First-principles data

Ca4RhCuZn2 (P-6m2) by r2SCAN+rVV10 → unscreened free-electron (Drude) plasma energy 4.02 eV, minimum principal-axis bare plasma energy ħω_p,min 3.68 eV, lowest plasmon energy 8.43 eV, plasmonic FOM (−Re ε/Im ε) at 633 nm 1.1, solar absorptivity of the opaque material 32 %, VLT (10 nm film) 47 %
Cd₃Sc₃As₃SeS₂ (Cm) by evGW@r2SCAN → computed VBM–CBM gap 2.5 eV
Ca₅Au (Pnma) by r2SCAN → D(EF) 0.99 per eV per atom
Ca₂RhAuN (P4/mmm) by r2SCAN → Vzz at the N nucleus -3.32 ×10²¹ V/m², quadrupole asymmetry parameter for nitrogen 0.00, N quadrupolar coupling constant CQ (absolute value) 1.64 MHz, highest NQR transition frequency for N 1.23 MHz
Bi2IrS4Br (C2/m) by r2SCAN+rVV10 → energy above the convex hull 57 meV atom⁻¹, E_coh 3.81 eV/atom, mass per unit volume 7.04 g/cm3, ΔHf (incl. SOC) -0.444 eV/atom
MnRhTe (F4̄3m) by SOGGA → C12 120.1 GPa, C44 35.50 GPa, largest atomic spin magnetic moment 3.716 μ_B, polycrystalline Poisson's ratio ν (Hill average) 0.399, polycrystalline longitudinal sound velocity 4.487 km/s, polycrystalline transverse sound velocity 1.841 km/s
MgGa (P4/mmm) by r2SCAN → Ga quadrupolar coupling constant CQ (absolute value) 14.0 MHz, highest NQR transition frequency for Ga 7.00 MHz
Hf₂TaVGe₂ (Immm) by PBEsol → electronic density of states near the Fermi level (within about 0.2 eV) 0.448 states/eV per atom
C6H8Cl2CuN4 (P-1) by r2SCAN+rVV10 → me* 17.00 m0
NaMn₅Br₁₂ (C2/m) by HSE06 → computed VBM–CBM gap 0.5 eV
SrSeO₃ (1 0 0) surface (P2₁/m), film 16.9 angstroms in thickness by r2SCAN → surface formation energy 0.7 J/m^2
Mg₂Pd₃Al (Cmmm) by r2SCAN → Pd 4d orbital occupancy per atom 9.5, EF-referenced center of mass of the occupied Pd 4d partial DOS -3.53 eV, Al 3p orbital occupancy per atom 2.5, EF-referenced center of mass of the occupied Al 3p partial DOS -3.66 eV